Simulation summary

SevenNet-l3i5 (machine-learned potential) predicts that Cu4Al3GaO8 (C2/m) has a unit cell volume of 335.6 Å³, a number of formula units Z of 2 and a volume per atom of 10.49 Å³.
r2SCAN+rVV10 predicts that ScSb3Se4Te2 (Pm) has a cell volume (Z = 1) of 283.6 Å³.
MACE-MPA-0 (machine-learned potential) gives Cr2MoO9 (Cmmm) a unit cell volume of 347.1 Å³ and a number of atoms in the cell of 24.
AM05+U gives ZnGeO3 (Amm2) a cell volume V of 142.1 Å³ and a number of atoms in the cell of 10.
PET-OMAD-S (machine-learned potential) predicts that SnCd4S2Te3 (I4mm) has a unit-cell volume of 501.6 Å³, a number of atoms in the cell of 20 and a volume per atom of 25.08 Å³.
r²SCAN gives KPb12MoS14 (R-3) a cell volume (hexagonal axes, 84 atoms) of 2214 Å³.
MACE-MPA-0+D3(BJ) (machine-learned potential) predicts that LaYbH2O4 (Pm) has a volume of the unit cell (8 atoms) of 95.69 Å³.
r²SCAN gives RhZnAl (I4mm) a volume of the unit cell (Z = 2) of 81.96 Å³.
HSE06+D3(BJ) gives PdSe2 (Pnnm) a volume of the unit cell (6 atoms) of 118.3 Å³.
MACE-MPA-0+D3(BJ) (machine-learned potential) predicts that YTaO4 (P-4m2) has a unit cell volume of 68.61 Å³ and a number of formula units Z of 1.
r2SCAN+rVV10 gives Ge2Te3 (R-3m) a conventional cell volume (hexagonal axes, Z = 3) of 410.7 Å³ and a volume per atom of 27.38 Å³.
PBEsol predicts that A15 Ta3Pt has a volume of the unit cell of 135.5 Å³, a number of formula units Z of 2 and a volume per atom of 16.93 Å³.
r²SCAN gives Cs4TaV3N8 (P-4m2) a volume of the unit cell of 303.8 Å³, a number of atoms in the cell of 16 and a volume per atom of 18.99 Å³.
PBEsol predicts that LaCN2F (P21/m) has a unit-cell volume of 131.2 Å³ and a number of atoms in the cell of 10.
LDA predicts that VRu2Ga (Fm-3m) has a unit cell volume of 206.3 Å³ and a number of atoms in the cell of 16.
r²SCAN predicts that CoNiIr (C2/m) has a volume of the conventional unit cell (12 atoms) of 145.6 Å³.